Simulation summary

Crystal & Symmetry & System & Functional & Remark & Result \\
\hline
orthorhombic SrNiSn$_{2}$ & Cmcm, No. 63 & - & DFT (r2SCAN) & - & stiffness matrix element C$_{11}$ 96.5 GPa; stiffness matrix element C$_{12}$ 45.0 GPa; stiffness matrix element C$_{13}$ 25.8 GPa; stiffness matrix element C$_{22}$ 104 GPa; stiffness matrix element C$_{23}$ 58.7 GPa; stiffness matrix element C$_{33}$ 123 GPa \\
rhombohedral Ra$_{2}$BiAt & R$\bar{3}$m, No. 166 & - & r2SCAN+rVV10 & - & E$_{form}$ -1.38 eV/atom \\
Au4Cu & I4/mmm & (001) surface, 9.7 Å film & EV93 & - & work function 4.40 eV \\
monoclinic IrPd$_{3}$Ge$_{4}$ & Pm, No. 6 & - & DFT (r2SCAN) & - & shortest Ir–Ge bond length 2.45 Å; shortest Pd–Ge bond length 2.46 Å \\
monoclinic AgInSeS & Cc, No. 9 & V$_{In}$ defect, defect formation energy minimized over growth conditions & r2SCAN+rVV10 with HSE06 band edges & further charges may be stable & formation energy (E$_{F}$ = E$_{g}$/2) 2.45 eV \\
tetragonal CaRuCuSi$_{2}$ & I$\bar{4}$m2, No. 119 & - & DFT (r2SCAN) & - & G-modulus 63.9 GPa; Young's modulus 162 GPa; Poisson's ratio ν 0.27; ρ 5.31 g/cm3; bulk modulus 116 GPa; universal anisotropy factor A$_{U}$ 0.21 \\
cubic Ta$_{3}$Re & Fm$\bar{3}$m, No. 225 & - & DFT (r2SCAN) & - & G-modulus 78 GPa; Young's modulus 212 GPa \\
tetragonal LuCoGa$_{5}$ & P4/mmm, No. 123 & - & DFT (r2SCAN) & - & unscreened free-carrier plasma energy ħω_p 4.86 eV; minimum unscreened plasma energy over polarizations 3.76 eV; energy of the lowest plasmon mode 15.08 eV; solar absorptance α$_{s}$ (opaque) 42 %; light transmittance τ$_{v}$ of a 10 nm layer 17 %; width of the energy range where the principal components of Re ε differ in sign 0.00 eV \\
Lu$_{2}$Ru$_{1.5}$Sn$_{0.5}$O$_{7}$ & Fd$\bar{3}$m, No. 227 & chemically disordered alloy & DFT (r2SCAN) & - & ρ 8.64 g/cm3; excess volume over the linear Vegard interpolation between end members 0.0 % \\
3C-silicon carbide & F$\bar{4}$3m, No. 216 & (Al$_{Si}$ + V$_{C}$) complex & hybrid DFT (HSE06) & - & E$_{b}$ (Al$_{Si}^{-}$ + V$_{C}^{2+}$ -> (Al$_{Si}$-V$_{C}$)$^{+}$, > 0 is attractive) 1.61 eV; E$_{b}$ (Al$_{Si}^{-}$ + V$_{C}^{+}$ -> (Al$_{Si}$-V$_{C}$)$^{0}$, > 0 is attractive) 1.27 eV \\
tetragonal ordered Mg$_{0.4}$Hg$_{0.2}$Zn$_{0.4}$Se & I$\bar{4}$m2, No. 119 & - & r2SCAN with spin–orbit coupling & - & intrinsic S at T = 900 K (DOS scattering model) -748 μV K⁻¹ \\
monoclinic K$_{2}$Li$_{2}$PbO$_{4}$ & C2/m, No. 12 & - & TASK & - & average electron effective mass 0.72 m_0 \\
MgRuNbO6 & P42nm & - & hybrid DFT (HSE06) & - & calculated bandgap energy 2.39 eV \\
rhombohedral Zr$_{2}$Ni$_{15}$Zn$_{2}$ & R$\bar{3}$m, No. 166 & - & DFT (r2SCAN) & - & minimum Ni–Ni interatomic distance 2.33 Å; minimum Zn–Zn interatomic distance 2.41 Å; shortest Zr–Ni bond length 2.82 Å \\
Ac2MgFeO6 & C2/m & - & r2SCAN+U & - & m$_{h}$ at 12° to the (100) plane normal 1.3 m_0; m$_{h}$* (12° from c) 3.4 m_0; hole effective mass along b 4.0 m_0 \\
α-MoSi2 & I4/mmm & - & r2SCAN, from the Fermi surface & - & directionally averaged Drude plasma energy 2.32 eV \\
CaIn2P2 & P63/mmc & bands: hse06, direction: fastest, kelvin: 300, field: 100, length: 50, height: 0.8 & ensemble Monte Carlo (on r2SCAN's valleys corrected by HSE06, with an input set by hand) & with an input chosen by hand & MC-simulated electron mobility μ$_{n}$ along the applied field 530 cm2/V·s \\
Sc$_{0.875}$Y$_{0.125}$VO$_{4}$ & I4$_{1}$/amd, No. 141 & chemically disordered alloy & hybrid DFT (HSE06) & - & conduction band edge near k = (0, 0, 0.19) relative to the VBM 4.35 eV \\
Zr6CdIn & Pm-3 & 1 + 1 superlattice & DFT-LDA & doubtful: it includes the strain energy of another functional's geometry & E$_{form}$ -0.21 eV/atom \\
baddeleyite-type hafnium oxide & - & (N$_{O}$ + S$_{O}$) complex & DFT (r2SCAN) & N_O–S_O(+7) has rearranged away from the named sites; N_O–S_O(+7) may not be converged; N_O–S_O(+5) may not be converged; a level of N_O–S_O may be missing & E(5+/7+) - E$_{VBM}$ 0.19 eV \\
orthorhombic MgB$_{2}$C$_{2}$ & Cmce, No. 64 & C$_{i}$ defect, defect formation energy minimized over growth conditions & r2SCAN with HSE06 band edges & further charges may be stable & formation energy (E$_{F}$ = E$_{g}$/2) 3.36 eV \\
monoclinic Ba$_{2}$Am(BO$_{3}$)$_{2}$ & C2/m, No. 12 & - & DFT (r2SCAN) & - & E$_{form}$ -2.95 eV/atom \\
tetragonal Sr$_{2}$ScO$_{3}$Cl & P4/nmm, No. 129 & - & DFT (r2SCAN) & - & average electron effective mass 0.60 m_0 \\
Sm2BiO2 & I4/mmm & (101) surface, ending in half a plane of Bi over O & DFT (r2SCAN) & - & displacement of surface bismuth atoms away from the middle of the slab -0.63 Å \\
Ga2TeSe2 & P1 & +1.2% biaxial strain in the (001) plane & DFT (PBEsol) & - & harmonic mean of the directional hole effective masses 0.272 m_0; elastic strain energy 1.405 meV per atom; average in-plane stress (tensile positive) 0.821 GPa \\
monoclinic MgSc$_{3}$Zr$_{2}$N$_{6}$ & C2/m, No. 12 & - & DFT (r2SCAN) & - & interband part of Im ε(ω) at a photon energy of 0.5 eV 1.9; interband part of Im ε(ω) at a photon energy of 0.75 eV 2.5; interband part of Im ε(ω) at a photon energy of 1 eV 0.97; interband part of Im ε(ω) at a photon energy of 1.25 eV 0.23; interband part of Im ε(ω) at a photon energy of 1.5 eV 0.18; interband part of Im ε(ω) at a photon energy of 2 eV 0.22 \\
FeAlV2O8 & P-1 & - & r2SCAN+U & - & cell volume per atom 11.2 Å³/atom \\
orthorhombic EuHfS$_{3}$ & Pnma, No. 62 & at T = 600 K & DFT (r2SCAN) & - & median heat-carrier MFP 8.5 nm; median v$_{g}$ (heat carriers) 2.1 km s⁻¹; κ-weighted median phonon relaxation time 4.8 ps \\
monoclinic KAg(NO$_{3}$)$_{4}$ & P2$_{1}$/c, No. 14 & - & DFT (r2SCAN) & - & potassium electric field gradient (V$_{zz}$) 1.21 ×10²¹ V/m²; potassium electric field gradient (EFG) asymmetry parameter 0.88; modulus of the potassium nuclear quadrupole coupling e²Qq/h 1.76 MHz; max. NQR freq. (K) 0.987 MHz; silver electric field gradient (V$_{zz}$) -7.18 ×10²¹ V/m²; silver electric field gradient (EFG) asymmetry parameter 0.10 \\
hexagonal ScAl$_{2}$ & P6/mmm, No. 191 & - & DFT (r2SCAN) & - & lowest ω$_{opt}$(Γ) (< 0 if imaginary) 147.0 cm^-1 \\
rhombohedral Hg$_{7}$Se$_{6}$Te & R3m, No. 160 & at 2 GPa & SevenNet-0+D3(BJ) (machine-learned potential) & without LO-TO splitting & ω$_{max}$(Γ) 184 cm^-1 \\
KSnVCl6 & P312 & - & r2SCAN+U+rVV10 & - & cell volume per atom 28.8 Å³/atom \\